Simulation summary

Compound, Space group, System, Functional, Remark, Result
Mg2InSbN4, Pmn21, electrons, r²SCAN+SOC, -, thermopower S with 1e+18 carriers/cm³ at 600 K -362 μV K⁻¹; thermopower S with 1e+19 carriers/cm³ at 600 K -178 μV K⁻¹; thermopower S with 1e+20 carriers/cm³ at 600 K -57 μV K⁻¹
LiNiH3, Pm-3m, -, r²SCAN, -, heat of formation -0.29 eV per atom
Ba3SrTi4O12, No. 107, "oxygen monovacancy, site 8c at 0.25 0.25 0.48", DD-RSH-CAM, "further charges may be stable; By its imaginary polar vibration the perfect crystal would distort at 0 K, and these numbers are for the undistorted form", emission FWHM at 300 K for hole capture in charge state +1 0.73 eV
ordered Ba0.5Ca0.5Ga2, No. 71, -, r²SCAN, -, C44 25.8 GPa; C55 21.5 GPa; C66 40.6 GPa
4M-yttrium fluoroselenide, -, "fluorine monovacancy, site 2e at 0.91 0.25 0.69", r²SCAN with HSE06 band edges, -, E(+/0) - E_VBM 2.98 eV; E_CBM - E(+/0) 0.07 eV
Ca8As4BrClI2, P2/m, -, PET-OMat-S (machine-learned potential), -, G_VRH 17.63 GPa; VRH Young's modulus 44.30 GPa; maximum zone-centre phonon frequency ω_max of the modelled cell 231.6 cm-1; ΔE_mix vs. R-3m Ca4As2BrI and R-3m Ca4As2ClI 1.060 meV per atom; Poisson's ratio (Hill) 0.256; polycrystalline longitudinal elastic wave velocity vl 3.950 km/s
InSbGeS4, R3m, -, r²SCAN+rVV10, -, theoretical density 4.674 g/cc; mean nearest-neighbour distance 2.626 Å; lattice parameter along the a axis 3.837 Å; lattice constant c 36.56 Å; S-site bond distance averaged over the first neighbor shell 2.710 Å
Sc3Ir, No. 62, -, r²SCAN, -, reflectance at a wavelength of 450 nm 39 %; reflectance at a wavelength of 550 nm 48 %; reflectance at a wavelength of 633 nm 51 %; reflectance at a wavelength of 650 nm 51 %
Mn3VS6, No. 146, -, r²SCAN, -, G 37.5 GPa; tensile modulus 98.8 GPa; lateral contraction ratio ν 0.32; theoretical density 3.80 g/cc; bulk modulus B 89.8 GPa; universal anisotropy index A^U 0.06
SmErNCl3, No. 12, -, r²SCAN+rVV10, -, electron effective mass mn* (density of states) 1.6 m₀; CB effective density of states at 300 K 4.9e+19 cm^-3; gap to the next-higher conduction band 1.42 eV; effective mass of a hole (m*h) 2.3 m₀; mh* (DOS) 7.5 m₀; effective valence band density of states (300 K) 5.1e+20 cm^-3
tetragonal SnO2(110)/hexagonal GaN(10-10), -, -, r²SCAN+rVV10, -, interfacial work of separation 1.39 J/m²; minimum interfacial distance 1.84 Å; potential step due to the interface dipole 0.98 eV
Cr3Ga, No. 223, -, r²SCAN, -, shortest Cr–Cr distance 2.43 Å; nearest-neighbour bond length d(Cr–Ga) 2.72 Å
C5H8F4N2O, No. 15, at 2 GPa, r²SCAN+D3(BJ), -, distance from carbon to the furthest atom in its first coordination sphere 1.539 Å; volumetric strain -9.553 %
ScRh2NiB, No. 123, "neutral rhodium monovacancy, 30-atom cell, from the pure elements", optB88-vdW, doubtful: it includes the strain energy of another functional's geometry, defect formation enthalpy ΔHf 1.49 eV
ZrBeSi, P63/mmc, -, r²SCAN+SOC, "The undoped crystal's own electrons and holes change the coefficient by 10 μV/K or more up to 10²¹ per cm³ at 300 K, up to 10²¹ at 600 K and up to 10²¹ at 900 K, and the second set's often at heavier doping and lower temperature too. Those values, of which some even have their sign reversed, hang on the overlap, and on giving electrons and holes the same relaxation time. HSE06 gives these bands no gap", undoped electrical conductivity over relaxation time along the a axis at 300 K 110 ×10¹⁸ per Ω m s; undoped electrical conductivity over relaxation time along the a axis at 600 K 130 ×10¹⁸ per Ω m s; undoped electrical conductivity over relaxation time along the a axis at 900 K 150 ×10¹⁸ per Ω m s; ratio of c-axis electrical conductivity to relaxation time at 300 K without doping 130 ×10¹⁸ per Ω m s; ratio of c-axis electrical conductivity to relaxation time at 600 K without doping 140 ×10¹⁸ per Ω m s; ratio of c-axis electrical conductivity to relaxation time at 900 K without doping 160 ×10¹⁸ per Ω m s
In3AsSe3, No. 31, at 300 K, r²SCAN+rVV10, -, lattice contribution to the thermal conductivity 2.4 W m-1 K-1; lattice thermal conductivity κ_pure of isotopically pure material 2.4 W m-1 K-1; lattice contribution to the thermal conductivity with 100 nm grains 1.8 W m-1 K-1; lattice heat diffusivity 1.8 mm²/s; isochoric heat capacity Cv 1.36 MJ/(m³ K); heat-capacity-weighted mean anharmonic linewidth relative to frequency (%) 1.7